We ran r2SCAN+U on MnSe2O5 (space group Pbcn) and found that its electron occupation of the 3d subshell per manganese atom is 5.1, its normalized first moment of the occupied Mn 3d projected density of states about the VBM is -2.31 eV, its electron occupation of the 4p subshell per selenium atom is 2.0, its normalized first moment of the occupied Se 4p projected density of states about the VBM is -5.85 eV, its electron occupation of the 2p subshell per oxygen atom is 4.8 and its normalized first moment of the occupied O 2p projected density of states about the VBM is -3.88 eV.

We ran r2SCAN+U on FeBiSrBaO6 (space group F-43m) and found that its electron occupation of the 5p subshell per barium atom is 5.9, its normalized first moment of the occupied Ba 5p projected density of states about the VBM is -10.92 eV, its electron occupation of the 6s subshell per bismuth atom is 0.9, its normalized first moment of the occupied Bi 6s projected density of states about the VBM is -9.65 eV, its electron occupation of the 6p subshell per bismuth atom is 1.1 and its normalized first moment of the occupied Bi 6p projected density of states about the VBM is -4.81 eV.

When PtCa3Ge3 (space group C2/m) is calculated with r2SCAN, the electron occupation of the 5d subshell per platinum atom is 9.1, the mean energy of the filled platinum 5d states measured from the Fermi level is -3.46 eV, the electron occupation of the 4s subshell per germanium atom is 1.6, the mean energy of the filled germanium 4s states measured from the Fermi level is -8.50 eV, the electron occupation of the 4p subshell per germanium atom is 3.5 and the mean energy of the filled germanium 4p states measured from the Fermi level is -2.48 eV.

We ran r2SCAN+rVV10 on C13H12N2O2 (space group P-1) and found that its electron occupation of the 2p subshell per nitrogen atom is 3.5 and its normalized first moment of the occupied N 2p projected density of states about the VBM is -3.21 eV.

When YCrB2O6 (space group R-3) is calculated with r2SCAN+U, the electron occupation of the 2p subshell per oxygen atom is 4.9 and the normalized first moment of the occupied O 2p projected density of states about the VBM is -3.59 eV.

We ran r2SCAN on Sn4PdRh (space group P4/mmm) and found that its electron occupation of the 5p subshell per tin atom is 2.5 and its mean energy of the filled tin 5p states measured from the Fermi level is -3.65 eV.

We ran r2SCAN+rVV10 on ordered Ba3As1.5P0.5 (space group P2_1/c) and found that its electron occupation of the 3p subshell per phosphorus atom is 5.0 and its normalized first moment of the occupied P 3p projected density of states about the VBM is -0.80 eV.

We ran r2SCAN+rVV10 on C11H9BrN2O2 (space group P-1) and found that its electron occupation of the 2p subshell per nitrogen atom is 3.6, its normalized first moment of the occupied N 2p projected density of states about the VBM is -4.70 eV, its electron occupation of the 4p subshell per bromine atom is 5.1 and its normalized first moment of the occupied Br 4p projected density of states about the VBM is -2.55 eV.